Computed values

r²SCAN+DMFT at 600 K with a fixed double counting gives Gd4CoCd in F-43m a minimum of the magnetic-ion character at the VBM and at the CBM (DMFT, 0 if gapless or if the gap is set by a wide band) of 0.00 % and an electronic heat capacity coefficient by DMFT of 9.54 mJ/(mol K²).

PBEsol+DMFT at 600 K with a fixed double counting predicts that Cr3S4-type Co<sub>3</sub>Se<sub>4</sub> (double counting: fixed, bands: pbesol, kelvin: 600) has a minimum of the magnetic-ion character at the VBM and at the CBM (DMFT, 0 if gapless or if the gap is set by a wide band) of 0.00 % and an electronic heat capacity coefficient by DMFT of 23.38 mJ/(mol K²).

PBEsol+DMFT at 600 K with a fixed double counting gives La<sub>12</sub>Fe<sub>6</sub>Sn in No. 204 (double counting: fixed, bands: pbesol, kelvin: 600) a minimum of the magnetic-ion character at the VBM and at the CBM (DMFT, 0 if gapless or if the gap is set by a wide band) of 0.00 % and an electronic heat capacity coefficient by DMFT of 260 mJ/(mol K²).

r²SCAN+DMFT at 600 K with a fixed double counting predicts that V<sub>8</sub>Al<sub>3</sub> in No. 12 has a minimum of the magnetic-ion character at the VBM and at the CBM (DMFT, 0 if gapless or if the gap is set by a wide band) of 0.00 % and an electronic heat capacity coefficient by DMFT of 33.1 mJ/(mol K²).

PBEsol+DMFT at 600 K with a fixed double counting predicts that GaTi<sub>4</sub>N<sub>3</sub> in No. 194 has a minimum of the magnetic-ion character at the VBM and at the CBM (DMFT, 0 if gapless or if the gap is set by a wide band) of 0.00 % and an electronic heat capacity coefficient by DMFT of 3.60 mJ/(mol K²).

r²SCAN+DMFT at 600 K with a fixed double counting gives Ti2PbC in P63/mmc a minimum of the magnetic-ion character at the VBM and at the CBM (DMFT, 0 if gapless or if the gap is set by a wide band) of 0.00 % and an electronic heat capacity coefficient by DMFT of 5.76 mJ/(mol K²).

PBEsol+DMFT at 600 K with a fixed double counting predicts that TiFeSb in No. 216 (double counting: fixed, bands: pbesol, kelvin: 600) has a minimum of the magnetic-ion character at the VBM and at the CBM (DMFT, 0 if gapless or if the gap is set by a wide band) of 0.00 % and an electronic heat capacity coefficient by DMFT of 38.7 mJ/(mol K²).

PBEsol+DMFT at 600 K with a fixed double counting gives HfVCrC in P4/nmm (double counting: fixed, bands: pbesol, kelvin: 600) a minimum of the magnetic-ion character at the VBM and at the CBM (DMFT, 0 if gapless or if the gap is set by a wide band) of 0.00 % and an electronic heat capacity coefficient by DMFT of 13.6 mJ/(mol K²).